Calculated properties

When Gd2V2O7 (space group P-1, triclinic) is calculated with r²SCAN+U (remark: has imaginary modes; without LO-TO splitting), the top optical phonon is 879 cm⁻¹. We ran r2SCAN on parkerite-type Rh3Bi2Se2 and found that its electrons per atom (filled shells, Rh 4d) is 8.3, its band centre from the Fermi level (filled shells, Rh 4d) is -2.65 eV, its electrons per atom (filled shells, Bi 6s) is 1.9, its band centre from the Fermi level (filled shells, Bi 6s) is -11.13 eV, its electrons per atom (filled shells, Bi 6p) is 2.8 and its band centre from the Fermi level (filled shells, Bi 6p) is -3.56 eV. We ran r2SCAN on BaSr2AlO4F (space group I4/mcm, tetragonal) (temperature: 600, carriers: electrons, doping: 19) and found that its ratio of the best axis's peak power factor with electrons at 600 K by AMSET to the worst axis's at that doping is 1.6, its peak figure of merit with electrons at 600 K for an assumed lattice is 0.17, its electrons' deformation potential is 1.2 eV, its electronic permittivity, as AMSET was given it is 3.3, its static permittivity, as AMSET was given it is 13.3 and its polar phonon's effective energy is 51 meV. We ran r2SCAN on Y3Al5S12 (space group Ia-3d, cubic) and found that its volume is 20.5 Å³ per atom. When KSr2NpCl8 (space group P2/m, monoclinic) is calculated with r²SCAN+U, the field gradient Vzz (K) is -1.53 ×10²¹ V/m², the field gradient's asymmetry (K) is 0.81, the quadrupole coupling size (K) is 2.23 MHz, the highest NQR line (K) is 1.23 MHz, the field gradient Vzz (Sr) is 2.81 ×10²¹ V/m² and the field gradient's asymmetry (Sr) is 0.90. We ran r²SCAN+rVV10 on TiSnSe3 (space group P2_1/m, monoclinic) and found that its energy of formation is -0.89 eV per atom. We ran r2SCAN on ScWN3 (space group P2_1/m, monoclinic) and found that its strongest infrared line is 664 cm-1, its strongest infrared line's intensity is 1822 km/mol, its total infrared intensity is 10236 km/mol and its highest polar longitudinal frequency is 1019 cm-1. When Ti4SiBi2 (space group I4/mcm, tetragonal) is calculated with r2SCAN, the energy of formation is -0.51 eV per atom.